Ba9Zn4N (space group I4/m) by r2SCAN meta-GGA => number of 5p electrons per barium atom in filled states 6.0, E_F-referenced center of mass of the occupied Ba 5p partial DOS -14.24 eV, number of 3d electrons per zinc atom in filled states 10, E_F-referenced center of mass of the occupied Zn 3d partial DOS -7.14 eV, number of 2p electrons per nitrogen atom in filled states 4.8, E_F-referenced center of mass of the occupied N 2p partial DOS -1.79 eV
Be2Ho2GeO7 (space group P-42_1m) by r2SCAN meta-GGA => number of 2p electrons per oxygen atom in filled states 5.0, occupied O 2p band center relative to the valence band maximum -2.11 eV
FeGeOSe (space group Pca21) by r2SCAN+rVV10 => number of 3d electrons per iron atom in filled states 6.3, occupied Fe 3d band center relative to the valence band maximum -3.36 eV, number of 4s electrons per germanium atom in filled states 1.8, occupied Ge 4s band center relative to the valence band maximum -6.81 eV, number of 4p electrons per germanium atom in filled states 1.6, occupied Ge 4p band center relative to the valence band maximum -3.54 eV
Bi2GaLa (space group P6/mmm) by r2SCAN+rVV10 => number of 6s electrons per bismuth atom in filled states 1.7, E_F-referenced center of mass of the occupied Bi 6s partial DOS -10.61 eV, number of 6p electrons per bismuth atom in filled states 3.3, E_F-referenced center of mass of the occupied Bi 6p partial DOS -2.13 eV
(C2H10N2)(C4H2O4) (space group P-1) by r2SCAN+rVV10 => number of 2p electrons per nitrogen atom in filled states 4.0, occupied N 2p band center relative to the valence band maximum -6.78 eV
Ba2Cu2RhO6 (space group C2/m) by r2SCAN+U => number of 2p electrons per oxygen atom in filled states 5.1, occupied O 2p band center relative to the valence band maximum -3.31 eV
La4MgFe (space group Immm) by r2SCAN meta-GGA => number of 5d electrons per lanthanum atom in filled states 2.5, E_F-referenced center of mass of the occupied La 5d partial DOS -1.16 eV, number of 4f electrons per lanthanum atom in filled states 0.1, E_F-referenced center of mass of the occupied La 4f partial DOS -0.89 eV, number of 3d electrons per iron atom in filled states 6.7, E_F-referenced center of mass of the occupied Fe 3d partial DOS -2.29 eV
AlRuZr (space group Cmcm) by r2SCAN meta-GGA => number of 4d electrons per zirconium atom in filled states 2.9, E_F-referenced center of mass of the occupied Zr 4d partial DOS -2.16 eV, number of 4d electrons per ruthenium atom in filled states 7.5, E_F-referenced center of mass of the occupied Ru 4d partial DOS -2.45 eV, number of 3p electrons per aluminum atom in filled states 2.2, E_F-referenced center of mass of the occupied Al 3p partial DOS -3.34 eV
C13H17ClN4O3 (space group P-1) by r2SCAN+rVV10 => number of 2p electrons per nitrogen atom in filled states 3.0, occupied N 2p band center relative to the valence band maximum -5.54 eV, number of 3p electrons per chlorine atom in filled states 5.7, occupied Cl 3p band center relative to the valence band maximum -0.43 eV
BiSbCl6 (space group P1) by r2SCAN+rVV10 => number of 3p electrons per chlorine atom in filled states 5.4, occupied Cl 3p band center relative to the valence band maximum -1.86 eV
Sc2Ti2CBi2 (space group I4/mmm) by r2SCAN meta-GGA => number of 3d electrons per scandium atom in filled states 1.9, E_F-referenced center of mass of the occupied Sc 3d partial DOS -2.38 eV, number of 3d electrons per titanium atom in filled states 2.9, E_F-referenced center of mass of the occupied Ti 3d partial DOS -2.17 eV, number of 2p electrons per carbon atom in filled states 3.5, E_F-referenced center of mass of the occupied C 2p partial DOS -3.65 eV
PtZr3C (space group Cmcm) by r2SCAN meta-GGA => number of 4d electrons per zirconium atom in filled states 2.9, E_F-referenced center of mass of the occupied Zr 4d partial DOS -2.25 eV, number of 5d electrons per platinum atom in filled states 8.8, E_F-referenced center of mass of the occupied Pt 5d partial DOS -3.89 eV, number of 2p electrons per carbon atom in filled states 3.3, E_F-referenced center of mass of the occupied C 2p partial DOS -2.94 eV
Sn3Fr2Te5 (space group C2/m) by r2SCAN+rVV10 => number of 5s electrons per tin atom in filled states 1.7, occupied Sn 5s band center relative to the valence band maximum -6.32 eV, number of 5p electrons per tin atom in filled states 2.0, number of 5s electrons per tellurium atom in filled states 1.8, occupied Te 5s band center relative to the valence band maximum -10.78 eV, number of 5p electrons per tellurium atom in filled states 4.5
Rb2PoI6 (space group I4/m) by r2SCAN+rVV10 => number of 4p electrons per rubidium atom in filled states 6.0, occupied Rb 4p band center relative to the valence band maximum -10.02 eV, number of 6p electrons per polonium atom in filled states 3.1, number of 5p electrons per iodine atom in filled states 5.4, occupied I 5p band center relative to the valence band maximum -1.13 eV
In16Ni3Y4 (space group P4/mmm) by r2SCAN meta-GGA => number of 4d electrons per yttrium atom in filled states 2.3, E_F-referenced center of mass of the occupied Y 4d partial DOS -2.48 eV, number of 3d electrons per nickel atom in filled states 8.9, E_F-referenced center of mass of the occupied Ni 3d partial DOS -2.12 eV, number of 5s electrons per indium atom in filled states 1.1, E_F-referenced center of mass of the occupied In 5s partial DOS -6.03 eV
AgPd3La2 (space group Pnma) by r2SCAN meta-GGA => number of 5d electrons per lanthanum atom in filled states 2.1, E_F-referenced center of mass of the occupied La 5d partial DOS -2.37 eV, number of 4f electrons per lanthanum atom in filled states 0.2, E_F-referenced center of mass of the occupied La 4f partial DOS -2.41 eV, number of 4d electrons per palladium atom in filled states 9.3, E_F-referenced center of mass of the occupied Pd 4d partial DOS -2.98 eV
C6H9N3S (space group P-1) by r2SCAN+rVV10 => number of 2p electrons per carbon atom in filled states 2.7, occupied C 2p band center relative to the valence band maximum -5.07 eV, number of 1s electrons per hydrogen atom in filled states 0.6, occupied H 1s band center relative to the valence band maximum -5.70 eV, number of 2p electrons per nitrogen atom in filled states 3.5, occupied N 2p band center relative to the valence band maximum -5.43 eV
ZnIrSr2 (space group Amm2) by r2SCAN meta-GGA => number of 5d electrons per iridium atom in filled states 8.8, E_F-referenced center of mass of the occupied Ir 5d partial DOS -1.77 eV, number of 3d electrons per zinc atom in filled states 10, E_F-referenced center of mass of the occupied Zn 3d partial DOS -7.31 eV
AgPdLa (space group P-62m) by r2SCAN meta-GGA => number of 4d electrons per silver atom in filled states 9.8, E_F-referenced center of mass of the occupied Ag 4d partial DOS -4.99 eV
Nb4Y5La7O28 (space group Pm) by r2SCAN meta-GGA => number of 5d electrons per lanthanum atom in filled states 1.1, occupied La 5d band center relative to the valence band maximum -2.19 eV, number of 4f electrons per lanthanum atom in filled states 0.2, occupied La 4f band center relative to the valence band maximum -1.11 eV, number of 4d electrons per yttrium atom in filled states 1.1, occupied Y 4d band center relative to the valence band maximum -2.25 eV
NbCoBaO5 (space group C2/c) by r2SCAN+U => number of 2p electrons per oxygen atom in filled states 5.0, occupied O 2p band center relative to the valence band maximum -2.41 eV
Ga4Mg2La (space group Immm) by r2SCAN meta-GGA => number of 4p electrons per gallium atom in filled states 2.6, E_F-referenced center of mass of the occupied Ga 4p partial DOS -2.43 eV
YLaLi2Te4 (space group P2/m) by r2SCAN+rVV10 => number of 5p electrons per tellurium atom in filled states 4.8, occupied Te 5p band center relative to the valence band maximum -1.82 eV
V3Ti3Ge5 (space group C2/m) by r2SCAN meta-GGA => number of 3d electrons per titanium atom in filled states 3.0, E_F-referenced center of mass of the occupied Ti 3d partial DOS -1.92 eV, number of 3d electrons per vanadium atom in filled states 4.0, E_F-referenced center of mass of the occupied V 3d partial DOS -1.89 eV, number of 4s electrons per germanium atom in filled states 1.4, E_F-referenced center of mass of the occupied Ge 4s partial DOS -9.35 eV
Bi3ZrNbO9 (space group P21) by r2SCAN meta-GGA => number of 6s electrons per bismuth atom in filled states 1.8, occupied Bi 6s band center relative to the valence band maximum -7.93 eV, number of 6p electrons per bismuth atom in filled states 1.3, occupied Bi 6p band center relative to the valence band maximum -3.41 eV, number of 4d electrons per zirconium atom in filled states 1.8, occupied Zr 4d band center relative to the valence band maximum -3.21 eV
C26H24CoN2O12 (space group P-1) by r2SCAN+rVV10 => number of 2p electrons per carbon atom in filled states 2.5, occupied C 2p band center relative to the valence band maximum -5.85 eV, number of 2p electrons per oxygen atom in filled states 4.8, occupied O 2p band center relative to the valence band maximum -5.04 eV
La2ICl5 (space group Pm) by r2SCAN+rVV10 => number of 5d electrons per lanthanum atom in filled states 1.6, number of 4f electrons per lanthanum atom in filled states 0.2, occupied La 4f band center relative to the valence band maximum -1.64 eV, number of 5p electrons per iodine atom in filled states 5.2, occupied I 5p band center relative to the valence band maximum -0.68 eV, number of 3p electrons per chlorine atom in filled states 5.4
Mn5Ta4Zr (space group P4/mmm) by r2SCAN meta-GGA => number of 4d electrons per zirconium atom in filled states 3.2, E_F-referenced center of mass of the occupied Zr 4d partial DOS -1.99 eV, number of 5d electrons per tantalum atom in filled states 4.0, E_F-referenced center of mass of the occupied Ta 5d partial DOS -2.56 eV, number of 3d electrons per manganese atom in filled states 6.0, E_F-referenced center of mass of the occupied Mn 3d partial DOS -1.53 eV
Au8Cu2Ge (space group Immm) by r2SCAN meta-GGA => number of 3d electrons per copper atom in filled states 9.8, E_F-referenced center of mass of the occupied Cu 3d partial DOS -2.41 eV, number of 5d electrons per gold atom in filled states 9.7, E_F-referenced center of mass of the occupied Au 5d partial DOS -4.51 eV, number of 4s electrons per germanium atom in filled states 1.8, E_F-referenced center of mass of the occupied Ge 4s partial DOS -8.43 eV
PuSF (space group P4/nmm) by r2SCAN meta-GGA => number of 2p electrons per fluorine atom in filled states 5.5, E_F-referenced center of mass of the occupied F 2p partial DOS -7.09 eV
Sr2Si2O5(OH)2·H2O (space group Fdd2) by r2SCAN meta-GGA => number of 1s electrons per hydrogen atom in filled states 0.4, occupied H 1s band center relative to the valence band maximum -6.14 eV, number of 3p electrons per silicon atom in filled states 0.9, occupied Si 3p band center relative to the valence band maximum -3.74 eV, number of 2p electrons per oxygen atom in filled states 5.2, occupied O 2p band center relative to the valence band maximum -2.21 eV
Mo3Fe2NaO12 (space group P-1) by r2SCAN+U => number of 3d electrons per iron atom in filled states 5.8, occupied Fe 3d band center relative to the valence band maximum -5.47 eV, number of 4d electrons per molybdenum atom in filled states 3.4, occupied Mo 4d band center relative to the valence band maximum -5.78 eV, number of 2p electrons per oxygen atom in filled states 4.8, occupied O 2p band center relative to the valence band maximum -4.25 eV